First-principles data

We ran r2SCAN+U on Li5Fe3Si2O10 [P-1] and found that its unit cell volume is 168.8 Å³, its number of formula units Z is 1 and its volume per atom is 8.440 Å³. When Co3B [I-4] is calculated with r2SCAN, the volume of the unit cell is 293.8 Å³ and the number of formula units Z is 8. We ran r2SCAN on AgCNS [P6₃mc] and found that its cell volume V (8 atoms) is 180.4 Å³. When AuTlBr₄ [C2/m] is calculated with vdW-DF-C09, the cell volume V (12 atoms) is 359.4 Å³. We ran LAK on Zr₂TaSi₂ [P4/mbm] and found that its volume of the unit cell (10 atoms) is 181.0 Å³. We ran rev-vdW-DF2 on Ca(OCN)₂ [C2/m] and found that its conventional cell volume (14 atoms) is 203.0 Å³. When Ru₂VO₇ [Cc] is calculated with r2SCAN+rVV10, the unit-cell volume is 414.0 Å³ and the number of formula units Z is 4. When Hg₂B [P4₂/mnm] is calculated with PBE, the unit cell volume (6 atoms) is 116.1 Å³ and the volume per atom is 19.35 Å³. When cubic dinitrogen tetroxide is calculated with r2SCAN+U+rVV10, the unit cell volume is 438.8 Å³, the number of formula units Z is 6 and the volume per atom is 12.19 Å³. When NbWMo6 [P4/mmm] is calculated with MS-B86bl, the volume of the conventional unit cell is 126.8 Å³ and the number of atoms in the cell is 8. When NaCe4N5 [C2/m] is calculated with r2SCAN, the volume of the conventional unit cell (Z = 2) is 323.0 Å³. We ran HSE06 on SrIrFeB₂ [I4̄m2] (remark: doubtful) and found that its cell volume V (10 atoms) is 158.2 Å³. We ran MACE-MPA-0 (machine-learned potential) on MgCrCl₆ [R3̄] and found that its unit-cell volume (hexagonal axes, Z = 3) is 536.8 Å³ and its volume per atom is 22.37 Å³. When SZO [P4/mbm] is calculated with MACE-MPA-0 (machine-learned potential), the unit-cell volume is 144.4 Å³ and the number of atoms in the cell is 10. When ZnNbPt2 [P4/mmm] is calculated with PBEsol, the unit cell volume is 59.64 Å³, the number of formula units Z is 1 and the volume per atom is 14.91 Å³. We ran HSE06 on rock-salt CaSe [Fm-3m] and found that its unit cell volume is 209.8 Å³ and its number of formula units Z is 4. We ran PBEsol on CuAl2O4 [Fd-3m] and found that its volume of the unit cell (Z = 8) is 528.3 Å³. When V₆Mo₃Al₂Zn [Immm] is calculated with r2SCAN+SOC, the unit cell volume (Z = 2) is 337.5 Å³. When RaMgAsH [P3m1] is calculated with PET-MAD-S 1.6 (machine-learned potential), the unit cell volume is 98.21 Å³ and the number of formula units Z is 1. We ran r2SCAN on Ni12Al [R-3] and found that its unit cell volume (hexagonal axes) is 415.7 Å³ and its number of atoms in the cell is 39. We ran PBEsol on BaCa₃Se₄ [P4/mmm] and found that its cell volume V is 226.6 Å³ and its number of atoms in the cell is 8. When NaInSnTeSe₆ [C2] is calculated with r2SCAN+rVV10, the cell volume V is 554.6 Å³, the number of formula units Z is 2 and the volume per atom is 27.73 Å³. When Sc₆Cu₄AlIn [I4/mmm] is calculated with HSE06, the unit cell volume is 446.5 Å³, the number of formula units Z is 2 and the volume per atom is 18.60 Å³. We ran r2SCAN on Fe2AlO4 spinel [Fd-3m] and found that its unit cell volume is 565.0 Å³ and its number of atoms in the cell is 56. We ran HSE06 on PbSb₂S₄ [R3̄m] and found that its unit cell volume (hexagonal axes, Z = 3) is 560.1 Å³. We ran PBEsol on Cd₂Pb₂SSe₃ [P3m1] and found that its unit cell volume is 251.3 Å³ and its number of atoms in the cell is 8. When AgRu₂S₂Cl [I4/mmm] is calculated with r2SCAN, the cell volume is 235.8 Å³, the number of atoms in the cell is 12 and the volume per atom is 19.65 Å³. When ZrWN₂ [R3̄m] is calculated with PET-OMAD-S (machine-learned potential), the cell volume V (hexagonal axes) is 128.9 Å³ and the number of atoms in the cell is 12. When WS2 [Pnnm] is calculated with r2SCAN+rVV10, the unit-cell volume is 101.6 Å³ and the number of formula units Z is 2. We ran r2SCAN+rVV10 on Cd₃SbI₃ [Cmc2₁] and found that its unit cell volume is 1117 Å³ and its number of formula units Z is 4. When BaCu₂GeSe₄ [P2/c] is calculated with r2SCAN, the volume of the conventional unit cell is 428.0 Å³ and the number of formula units Z is 2. We ran SevenNet-0 (machine-learned potential) on CsRb₃Cd₄O₂Se₄ [P1] and found that its cell volume V is 414.9 Å³ and its number of atoms in the cell is 14.